intermetallic Ag₄Zn₇Ga [P3̄m1]; r2SCAN meta-GGA; modulus of rigidity: 16.9 GPa; Young's modulus: 48.0 GPa; ν: 0.42; mass density: 8.55 g/cc; modulus of hydrostatic compression: 94.7 GPa; A^U: 5.2
auricupride (Cu₃Au); r2SCAN meta-GGA; modulus of rigidity: 52 GPa; Young's modulus: 140 GPa [experiment: Cu3Au (fcc, Fm-3m): Young's modulus 114.74 GPa (polycrystal)]
intermetallic SrPdAuGa₂ [P4/nmm]; r2SCAN meta-GGA; modulus of rigidity: 23.6 GPa; Young's modulus: 64.5 GPa; ν: 0.37; mass density: 8.52 g/cc; modulus of hydrostatic compression: 81.4 GPa; A^U: 0.75
La₂Au₄ZnSi₃ (lanthanum gold zinc silicide) [P4̄m2]; r2SCAN meta-GGA; modulus of rigidity: 47.4 GPa; Young's modulus: 125 GPa; ν: 0.32; mass density: 10.2 g/cc; modulus of hydrostatic compression: 114 GPa; A^U: 0.52
KBe₂TaO₅ (potassium beryllium tantalum oxide) [R3m]; r2SCAN meta-GGA; modulus of rigidity: 86 GPa; Young's modulus: 216 GPa
intermetallic Y₄RuZn₃ [P4/mmm]; r2SCAN meta-GGA; modulus of rigidity: 38.4 GPa; Young's modulus: 98.3 GPa; ν: 0.28; mass density: 6.19 g/cc; modulus of hydrostatic compression: 73.8 GPa; A^U: 0.16
Hf4N [Pm-3m]; r2SCAN meta-GGA; modulus of rigidity: 86 GPa; Young's modulus: 218 GPa
LiLaGe (lithium lanthanum germanide) [P6₃mc]; r2SCAN meta-GGA; modulus of rigidity: 39 GPa; Young's modulus: 95 GPa
BaSr2Ca2F10 [I4/mmm]; r2SCAN meta-GGA; modulus of rigidity: 33.8 GPa; Young's modulus: 88.2 GPa; ν: 0.31; mass density: 4.10 g/cc; modulus of hydrostatic compression: 75.7 GPa; A^U: 0.24
intermetallic Ta₂AgZn [Cmm2]; r2SCAN meta-GGA; modulus of rigidity: 48.4 GPa; Young's modulus: 131 GPa; ν: 0.35; mass density: 13.2 g/cc; modulus of hydrostatic compression: 147 GPa; A^U: 2.0
intermetallic CoRu₄Ir [Amm2]; r2SCAN meta-GGA; modulus of rigidity: 169 GPa; Young's modulus: 431 GPa; ν: 0.27; mass density: 13.7 g/cc; modulus of hydrostatic compression: 315 GPa; A^U: 0.14
BaScCo₄P₄ (barium scandium cobalt phosphide) [P4/mmm]; r2SCAN meta-GGA; modulus of rigidity: 70.9 GPa; Young's modulus: 175 GPa; ν: 0.24; mass density: 5.91 g/cc; modulus of hydrostatic compression: 110 GPa; A^U: 0.26
intermetallic MgW₂Ir₃ [P4/mmm]; r2SCAN meta-GGA; modulus of rigidity: 148 GPa; Young's modulus: 371 GPa; ν: 0.25; mass density: 17.9 g/cc; modulus of hydrostatic compression: 244 GPa; A^U: 0.62
Ti₂ReO₆ (titanium rhenium oxide) [P4₂/mnm]; r2SCAN meta-GGA; modulus of rigidity: 105 GPa; Young's modulus: 277 GPa
Zr2TiNi2Pd2As4 [Pm]; r2SCAN meta-GGA; modulus of rigidity: 61.0 GPa; Young's modulus: 160 GPa; ν: 0.31; mass density: 7.78 g/cc; modulus of hydrostatic compression: 140 GPa; A^U: 0.21
intermetallic MgPd₁₄Sn [P4/mmm]; r2SCAN meta-GGA; modulus of rigidity: 46.6 GPa; Young's modulus: 128 GPa; ν: 0.38; mass density: 11.1 g/cc; modulus of hydrostatic compression: 171 GPa; A^U: 1.8
C₁₀H₈N₂S [P1̄]; r2SCAN+rVV10; modulus of rigidity: 6.8 GPa; Young's modulus: 17.3 GPa; ν: 0.27; mass density: 1.49 g/cc; modulus of hydrostatic compression: 12.1 GPa; A^U: 2.3
NdB6 [Pm-3m]; r2SCAN meta-GGA; modulus of rigidity: 119 GPa; Young's modulus: 292 GPa; ν: 0.23; mass density: 4.93 g/cc; modulus of hydrostatic compression: 182 GPa; A^U: 1.7 [experiment: density 4.93 g/cm³, bulk modulus 205 GPa (single crystal, 200 K, ultrasonic)]
SrSn2Br6·5H2O [C2/c]; r2SCAN+rVV10; modulus of rigidity: 8.8 GPa; Young's modulus: 22.8 GPa; ν: 0.30; mass density: 3.76 g/cc; modulus of hydrostatic compression: 18.8 GPa; A^U: 0.47
Pt5PbSi [P4/mmm]; GGA-PBEsol; modulus of rigidity: 64 GPa; Young's modulus: 173 GPa
MnC₆N₂H₄Br₂ [P2₁]; r2SCAN+rVV10; modulus of rigidity: 6.4 GPa; Young's modulus: 16.6 GPa; ν: 0.31; mass density: 2.42 g/cc; modulus of hydrostatic compression: 11.4 GPa; A^U: 6.5
Ti4C2SbSe [P-6m2]; r2SCAN meta-GGA; modulus of rigidity: 87.2 GPa; Young's modulus: 221 GPa; ν: 0.27; mass density: 6.09 g/cc; modulus of hydrostatic compression: 158 GPa; A^U: 0.37
intermetallic Ba₂SrZn₃ [P4/mmm]; r2SCAN meta-GGA; modulus of rigidity: 17.0 GPa; Young's modulus: 41.5 GPa; ν: 0.22; mass density: 4.80 g/cc; modulus of hydrostatic compression: 24.9 GPa; A^U: 0.16
MgGaAlSe₄ (magnesium gallium aluminum selenide) [I4̄]; r2SCAN+rVV10; modulus of rigidity: 21.3 GPa; Young's modulus: 54.2 GPa; ν: 0.27; mass density: 4.12 g/cc; modulus of hydrostatic compression: 39.9 GPa; A^U: 1.3
Y₂Ir₃ZnGe₄ (yttrium iridium zinc germanide) [P4̄m2]; r2SCAN meta-GGA; modulus of rigidity: 31.9 GPa; Young's modulus: 89.4 GPa; ν: 0.40; mass density: 10.3 g/cc; modulus of hydrostatic compression: 147 GPa; A^U: 0.54
trigonal Ti₂C [R3̄m]; r2SCAN meta-GGA; modulus of rigidity: 68 GPa; Young's modulus: 176 GPa
intermetallic Re₁₂Os₁₇ [I4̄3m]; r2SCAN meta-GGA; modulus of rigidity: 68 GPa; Young's modulus: 193 GPa
ErPdSb [F-43m]; r2SCAN+rVV10; modulus of rigidity: 52 GPa; Young's modulus: 133 GPa [experiment: Young's modulus 123 GPa (half-Heusler, polycrystal, spark plasma sintered, PEM)]
intermetallic YCu₄Al₂ [I4/mmm]; r2SCAN meta-GGA; modulus of rigidity: 59.4 GPa; Young's modulus: 153 GPa; ν: 0.29; mass density: 6.40 g/cc; modulus of hydrostatic compression: 120 GPa; A^U: 0.44
Sc₃Ti₅N₈ (scandium titanium nitride) [R3̄m]; r2SCAN meta-GGA; modulus of rigidity: 195 GPa; Young's modulus: 469 GPa
WC-type HfS; GGA-PBEsol; modulus of rigidity: 102 GPa; Young's modulus: 254 GPa
MgCd₄Te₅ (magnesium cadmium telluride) [I4̄m2]; r2SCAN+rVV10; modulus of rigidity: 13 GPa; Young's modulus: 36 GPa